Simulation summary

AlInSbBi (Pmm2) by PET-MAD-S 1.6 (machine-learned potential) -> lowest optical phonon at the zone centre (negative if imaginary) 42.79 cm⁻¹
KRb2CuO2 (I4/mmm) by SevenNet-l3i5 (machine-learned potential) -> lowest optical phonon at the zone centre (negative if imaginary) 62.65 cm⁻¹
Pt5S3Se5Te2 (P3m1) by rVV10 -> lowest optical phonon at the zone centre (negative if imaginary) 14.49 cm⁻¹
C22H4F8O2 (P-1), at p = 4 GPa by r²SCAN+D3(BJ) -> lowest optical phonon at the zone centre (negative if imaginary) 54.32 cm⁻¹
FrLuTe2 (P63/mmc) by PET-MAD-S 1.6+D3(BJ) (machine-learned potential) -> lowest optical phonon at the zone centre (negative if imaginary) 23.05 cm⁻¹
FeB-type hafnium monosilicide (Pnma) by r2SCAN -> lowest optical phonon at the zone centre (negative if imaginary) 110.2 cm⁻¹
PbSi3C6 (Cm), at p = 10 GPa by r2SCAN -> lowest optical phonon at the zone centre (negative if imaginary) 108.0 cm⁻¹
CdHgZn6Se8 (P3m1) by PBEsol -> lowest optical phonon at the zone centre (negative if imaginary) 16.69 cm⁻¹, lattice thermal conductivity across the c axis at 300 K 3.096 W/(m K)
GeTe2 (germanium ditelluride) (Pbcn), [100], [001] shear strain component = +2.25% by vdW-DF3-opt2 -> lowest optical phonon at the zone centre (negative if imaginary) 11.10 cm⁻¹
LaZrCo2Si2 (P-3m1), -1% equibiaxial strain in (0001) by r2SCAN -> lowest optical phonon at the zone centre (negative if imaginary) 75.68 cm⁻¹
BiMoN3 (Cmcm), -3% biaxial strain in the (001) plane by HSE06 -> lowest optical phonon at the zone centre (negative if imaginary) -47.31 cm⁻¹
CoNi5 (P4/mmm), uniaxial ε_[110] = +1.6%, ε⊥ = 0 by MEAM (force field) -> lowest optical phonon at the zone centre (negative if imaginary) 104.8 cm⁻¹